Calculated properties

ordered Ba0.5Sr0.5Hf0.5Ti0.5O3 (No. 131)
functional: MACE-MPA-0 (machine-learned potential)
cell volume (20 atoms): 272.0 Å³
volume per atom: 13.60 Å³

Tm8NiTl3 intermetallic (No. 186)
functional: GGA-PBE
unit cell volume (24 atoms): 633.6 Å³
volume per atom: 26.40 Å³

ordered Cd0.75Mg0.25S (No. 8)
functional: PET-OMat-S (machine-learned potential)
unit cell volume: 406.0 Å³
number of atoms in the cell: 16

GaSeI (No. 12)
functional: PET-OMat-S+D3(BJ) (machine-learned potential)
unit cell volume (12 atoms): 371.8 Å³

barium mercury sulfide (BaHgS2) (No. 26)
functional: r²SCAN
cell volume V (Z = 4): 463.7 Å³

In2AsPS6 (Imm2)
functional: PET-OMAD-S (machine-learned potential)
cell volume V (20 atoms): 465.5 Å³
volume per atom: 23.27 Å³

Mg2La2Pt3 intermetallic (No. 166)
functional: GGA-PBEsol
conventional cell volume (hexagonal axes, 21 atoms): 467.3 Å³

gallium selenide (Ga7Se10) (No. 155)
functional: r²SCAN+rVV10
unit cell volume (hexagonal axes, Z = 6): 2560 Å³

Ca3CTe (Pm-3m)
functional: r²SCAN+rVV10
unit-cell volume (Z = 1): 124.2 Å³

potassium beryllium phosphide (KBeP) (No. 198)
functional: r²SCAN
volume of the conventional unit cell: 240.6 Å³
number of formula units Z: 4

sodium lithium copper fluoride (NaLi2CuF6) (No. 146)
functional: r²SCAN
conventional cell volume (hexagonal axes, 30 atoms): 316.5 Å³

IrPtAl2 intermetallic (No. 67)
functional: GGA-PBEsol
unit cell volume: 226.4 Å³
number of atoms in the cell: 16
volume per atom: 14.15 Å³